Computed values

## Nb₂O₂(Se₂O₅)(SeO₃)₂ [Pc, #7], Oᵢ
DD-RSH-CAM results
remark: further charges may be stable
transition level above valence band (0/-2): 3.31 eV
transition level below conduction band (0/-2): 1.58 eV